First-principles data

Task: estimate the anisotropic Eliashberg theory in r²SCAN result for Nb3Mo2Ru (space group Cmmm).
Answer: anisotropic Eliashberg Tc (r2SCAN, with any spin-orbit correction) 0.3 K

Q: What does PET-OMat-S (machine-learned potential) give for MgPd3Au3 (space group P6_3/m)?
A: The elastic tensor component C44 is 27.63 GPa, the ν (Hill average) is 0.371, the polycrystalline longitudinal sound velocity is 3.650 km/s, the S-wave velocity of the polycrystalline material is 1.651 km/s and the Debye characteristic temperature from elastic data is 216.8 K.

Q: What does DFT-r2SCAN give for Sc2ZrRu5B2 (space group P4/mbm)?
A: The reflection dip wavelength λ_dip is 620 nm and the dip reflectance is 41 %.

Task: estimate the DFT (LDA) result for a neutral silver vacancy defect (Vac_Ag) (site 4 of 5) in Ag12InSn3 (space group P4/mmm) (32-atom cell, from the pure elements) (remark: doubtful: it includes the strain energy of another functional's geometry).
Answer: energy of formation 0.8 eV

Q: What does DFT-r2SCAN give for EuNi4Sb2 (space group P4_2/mnm)?
A: The mean density of states in a window of roughly ±0.4 eV centred on EF is 1.509 states/eV per atom, the spin polarisation near the Fermi level is 38.60 %, the maximum site-projected spin moment is 6.745 μ_B and the structural energy difference relative to the R-3m form is 58.44 meV per atom.

Q: What does DFT-r2SCAN give for MgZnNI (space group Pnma) (at 300 K)?
A: The lattice contribution to the thermal conductivity parallel to a is 2.9 W m-1 K-1, the lattice thermal conductivity κl in the b direction is 2.9 W m-1 K-1 and the LTC along the c-axis is 2.0 W m-1 K-1.

Q: What does DFT-r2SCAN give for Ti2RuGe2 (space group P4/mbm)?
A: The free-carrier plasma energy without interband screening is 2.40 eV, the lowest of the three principal unscreened plasma energies is 2.04 eV, the lowest plasmon energy ħω_pl is 19.70 eV, the solar absorptance of an opaque sample is 46 %, the daylight transmission at 10 nm thickness is 20 % and the width of the photon-energy range with hyperbolic dispersion is 0.00 eV.

Task: estimate the DFT-r2SCAN result for Sr3BiO3Cl3 (space group Pnma) (at 300 K).
Answer: intragrain lattice thermal conductivity along a for a grain size of 100 nm 1.1 W m-1 K-1, lattice contribution to the thermal conductivity along b within one grain of size 100 nm 1.1 W m-1 K-1 and lattice thermal conductivity along the c axis within a single 100 nm grain 0.57 W m-1 K-1

Task: estimate the DFT-r2SCAN result for Hf4CN (space group Imma).
Answer: average volume per atom 16 Å3/atom

Task: estimate the DFT-r2SCAN result for LaIrGeSi (space group Cmcm).
Answer: elastic constant C44 53.5 GPa, elastic constant C55 32.2 GPa and elastic constant C66 49.9 GPa

Task: estimate the DFT-r2SCAN result for MgIn4Ga (space group C2/m).
Answer: gallium 4p occupation number per atom 1.9 and occupied Ga 4p band centre relative to EF -3.37 eV

Task: estimate the HSE03 result for BaMnP (space group P4/nmm).
Answer: magnetic moment per atom 0.7 μ_B/atom

Q: What does DFT-PBEsol give for MnAu3Mg (space group P2_1/m) (on the lattice of MnAu3Al)?
A: The magnetic moment per atom is 0.8 μ_B/atom.

Task: estimate the DFT-r2SCAN result for LaRh6SiSb3 (space group P-6m2).
Answer: formation energy from the elements -0.7 eV/atom

Task: estimate the DFT-r2SCAN result for ScGa3 (space group R-3m).
Answer: free-carrier plasma energy without interband screening 4.35 eV, lowest plasmon energy ħω_pl 14.57 eV, localised surface plasmon Q factor (−ε1/ε2) for 633 nm light 0.25, solar absorptance of an opaque sample 31 %, daylight transmission at 10 nm thickness 11 % and width of the photon-energy range with hyperbolic dispersion 0.00 eV

Task: estimate the DFT-HSE06 result for a (110)-oriented La6CN2 surface (space group P-1) (9.2 Å film).
Answer: computed energy gap 0.0 eV

Q: What does r²SCAN+rVV10 give for Ba2SrCaS4 (space group P2/m)?
A: The elastic constant C11 is 88.7 GPa, the elastic constant C12 is 28.0 GPa, the elastic constant C13 is 36.1 GPa, the elastic constant C22 is 88.4 GPa, the elastic constant C23 is 36.3 GPa and the elastic constant C33 is 86.1 GPa.

Task: estimate the DFT-HSE06 result for Si on Al's site in K3AlAs2 (space group P-1) (site 2i at 0.17 0.11 0.51).
Answer: ε(+/0) − Ev 1.12 eV and Ec − ε(+/0) 0.03 eV

Task: estimate the DFT-r2SCAN result for YRhTe (space group F-43m).
Answer: shear modulus G 48.9 GPa, Young's modulus (Y) 127 GPa, negative ratio of transverse to axial strain 0.30, density 7.72 g cm⁻³, inverse volume compressibility 106 GPa and universal elastic anisotropy index 0.03

Task: estimate the DFT-r2SCAN result for Ba2Rh3 (space group Cmce) (remark: another defect is cheaper).
Answer: lowest formation energy of an AB + BA antisite defect pair 3.09 eV

Task: estimate the rigid-ion Morse (force field) result for BaMg2Si2O7 (space group C2/c) (remark: without LO-TO splitting).
Answer: highest optical phonon frequency at Γ 952 cm^-1

Q: What does DFT-PBEsol give for TiGe (space group Cmmm) (on the lattice of TiSi) (remark: without LO-TO splitting)?
A: The highest optical phonon frequency at Γ is 321 cm^-1.

Q: What does DFT-PBEsol give for Cu3Al3Se4S2 (space group Cm)?
A: The Hill shear modulus is 22.97 GPa, the Hill-averaged Young's modulus is 62.27 GPa, the maximum zone-centre vibrational frequency of the computational cell is 483.1 cm^-1, the energy of mixing ΔE_mix (reference states: CuAlSe2 and CuAlS2, both in space group P3m1) is 2.071 meV per atom, the ν (Hill average) is 0.356 and the polycrystalline longitudinal sound velocity is 4.811 km/s.

Task: estimate the r²SCAN+rVV10 result for Rb4PoSe (space group P4/mmm).
Answer: energy above the convex hull 19 meV per atom, cohesive energy of the solid 2.56 eV/atom, density 3.64 g cm⁻³ and SOC-corrected formation energy -1.114 eV/atom